Computed values

We ran r²SCAN and r²SCAN+rVV10 on C16H12Ag2N8 in P-1 and found that its εs is 3.9.

We ran r²SCAN+rVV10 on KAgSrCl4 in P21/m and found that its calculated minimum vertical gap between the valence and conduction bands is 3.83 eV.

We ran r²SCAN on ScHfTaO6 in P42nm and found that its C11 is 279 GPa, its C12 is 192 GPa, its C13 is 146 GPa, its C33 is 470 GPa, its C44 is 103 GPa and its C66 is 211 GPa.

When antisite Se on the Sb sublattice in ScSbSe₃ in P2₁/m is calculated with HSE (remark: further charges may be stable), the trap level Et − Ev (1-/1+) is 0.04 eV, the trap depth Ec − Et (1-/1+) is 1.09 eV, the trap level Et − Ev (3-/1-) is 0.25 eV and the trap depth Ec − Et (3-/1-) is 0.88 eV.

When langasite-type La₃Zn₃Ge₂SbO₁₄ is calculated with r²SCAN (remark: signs depend on the cell's orientation), the second harmonic generation (SHG) coefficient d11 is -2.69 pm/V.

When CrTe₃ (chromium tritelluride) in P1̄ is calculated with r²SCAN+rVV10, the volume is 29.2 A^3/atom.

When NaCaCdAs in F4̄3m is calculated with GGA-PBEsol, the heat of formation is -0.48 eV atom⁻¹.

When CaIr2Al2 in P4/mbm is calculated with r²SCAN, the shortest Ir–Al distance is 2.62 Å and the distance between nearest calcium atoms is 2.87 Å.

When Pt₁₀PbSi in Pmmm is calculated with HISS, the calculated band gap is 0.00 eV.

When CaMg₃Ta₂N₆ in C2/m is calculated with r²SCAN, the B is 113 GPa.

We ran r²SCAN with spin–orbit coupling on rock-salt manganese monoselenide and found that its magnetocrystalline anisotropy energy per unit volume is -0.66 MJ/m³ and its magnetocrystalline anisotropy energy is -0.16 meV per magnetic atom.

When AgAlGeTe₄ in I4̄ is calculated with AFQMC on the volume (with the RPA's size correction), the auxiliary-field QMC bulk modulus B is 34 GPa, the AFQMC equilibrium volume is 31.03 A^3/atom and the AFQMC volume correction is -2.3 %.